DFT results

Q: What does DFT (r2SCAN) give for a (100)-oriented surface of tetragonal Pd5ScS (P4/mmm) (terminated by a half-occupied layer of ScPd2 over Pd3S)?
A: The E_vac − EF is 4.19 eV.

Task: estimate the DFT (r2SCAN) result for a (110)-oriented surface of tetragonal Pt2Hf2Mg (P4/mbm) (terminated by a half-occupied layer of Mg over Hf).
Answer: E_vac − EF 4.03 eV

Q: What does r2SCAN+rVV10 give for a (11-20)-oriented surface of rhombohedral ZnNiCaSr (R3m) (t_film = 8.3 Å)?
A: The E_vac − EF is 2.98 eV.

Task: estimate the DFT (r2SCAN) result for a (112)-oriented surface of B27-TiB.
Answer: E_vac − EF 3.79 eV

Q: What does DFT (r2SCAN) give for a (10-10)-oriented surface of hexagonal Be2Mn (P63/mmc) (terminated by Mn2Be over Mn2Be)?
A: The E_vac − EF is 4.36 eV.

Q: What does DFT (r2SCAN) give for a (101)-oriented surface of tetragonal CoRh2Sb (terminated by Sb over Rh)?
A: The E_vac − EF is 4.53 eV.

Q: What does DFT (r2SCAN) give for a (010)-oriented surface of orthorhombic RhLaCa2 (Cmcm) (terminated by La over 2 Ca)?
A: The E_vac − EF is 2.89 eV.

Task: estimate the DFT (r2SCAN) result for a (001)-oriented surface of tetragonal AuHf (P4/nmm).
Answer: E_vac − EF 4.69 eV

Task: estimate the DFT (r2SCAN) result for a (001)-oriented surface of orthorhombic NiHfGe (Pnma) (terminated by Ni over Ge).
Answer: E_vac − EF 4.50 eV

Task: estimate the r2SCAN+D3(BJ) result for a sheet of Ni2AsSe2 (two layers, turned 180°, Se over Se).
Answer: E_vac − EF 5.36 eV

Task: estimate the DFT (r2SCAN) result for a (110)-oriented surface of cubic PtErSb (F-43m) (terminated by PtErSb over PtErSb).
Answer: E_vac − EF 3.66 eV

Q: What does DFT (r2SCAN) give for a (210)-oriented surface of orthorhombic Ru2Ta (Pnma)?
A: The E_vac − EF is 4.60 eV.

Task: estimate the rev-vdW-DF2 result for a (010)-oriented surface of monoclinic BiPd4Pt (C2/m) (t_film = 8.5 Å).
Answer: E_vac − EF 4.92 eV

Task: estimate the DFT (r2SCAN) result for a (201)-oriented surface of tetragonal Cu2MgLa2 (P4/mbm) (terminated by Cu over La).
Answer: E_vac − EF 3.03 eV

Q: What does HSEsol give for a (100) film of NiRu2Mo (~8 Å thick ({11-20} of the parent hexagonal lattice), outermost Ni replaced by Pt)?
A: The E_vac − EF is 4.68 eV.

Task: estimate the r2SCAN+rVV10 result for a (110)-oriented surface of monoclinic Tl2FeLa6 (C2/m) (spin polarization neglected).
Answer: E_vac − EF 2.93 eV

Q: What does DFT (PBEsol) give for a (112)-oriented surface of monoclinic PtBa2Sb2 (C2/m)?
A: The E_vac − EF is 3.58 eV.

Task: estimate the DFT (r2SCAN) result for the (0001) surface of NbP (P-6m2) (ending in half a plane of P over Nb).
Answer: E_vac − EF 5.45 eV

Task: estimate the DFT (r2SCAN) result for a (010)-oriented surface of orthorhombic ZrAs (Cmcm).
Answer: E_vac − EF 3.92 eV

Q: What does DFT (PBEsol) give for a (011)-oriented surface of orthorhombic RhW (Pmma)?
A: The E_vac − EF is 4.70 eV.

Task: estimate the BEEF-vdW result for a (100)-oriented surface of tetragonal CuPd2Zr (I4/mmm) (t_film = 3.9 Å).
Answer: E_vac − EF 4.37 eV

Task: estimate the DFT (r2SCAN) result for a (210)-oriented surface of tetragonal Bi4InBa4 (P42/nmc).
Answer: E_vac − EF 3.44 eV

Task: estimate the DFT (PBEsol) result for a (100)-oriented surface of orthorhombic Mo3Nb2Ti (Cmm2) (t_film = 9.5 Å).
Answer: E_vac − EF 3.84 eV

Q: What does DFT (r2SCAN) give for a (10-11)-oriented surface of AlV2C MAX phase (P63/mmc) (terminated by a half-occupied layer of C over Al)?
A: The E_vac − EF is 4.52 eV.

Task: estimate the DFT (PBEsol) result for a (10-10)-oriented surface of hexagonal Co3Nb2Ge (P63/mmc) (t_film = 8.4 Å).
Answer: E_vac − EF 4.45 eV

Q: What does HSE06+D3(BJ) give for a sheet of GaNi3Te2 (bilayer, parallel stacking, Te over Te)?
A: The E_vac − EF is 4.51 eV.

Task: estimate the DFT (r2SCAN) result for a (121)-oriented surface of orthorhombic Sn4In4Ba3 (Immm) (terminated by In over Sn).
Answer: E_vac − EF 3.48 eV

Q: What does DFT (r2SCAN) give for a (10-10)-oriented surface of hexagonal AlPdTi (P63/mmc) (terminated by PdAl over 2 Ti)?
A: The E_vac − EF is 4.85 eV.

Q: What does DFT (r2SCAN) give for a (101)-oriented surface of tetragonal Sn3NiSr (I4mm) (terminated by a half-occupied layer of Sr over Sn and Sn)?
A: The E_vac − EF is 2.97 eV.

Task: estimate the DFT (r2SCAN) result for the (021) surface of Y2PtS (Cmcm) (ending in Y over Pt).
Answer: E_vac − EF 3.69 eV

Q: What does DFT (r2SCAN) give for the (0001) surface of Zr5Pb3S (P63/mcm) (ending in half a plane of Zr2S over Zr3Pb3)?
A: The E_vac − EF is 3.45 eV.

Q: What does DFT (r2SCAN) give for a (01-12)-oriented surface of rhombohedral Zr2Mg (R-3m) (terminated by Zr over Zr)?
A: The E_vac − EF is 3.65 eV.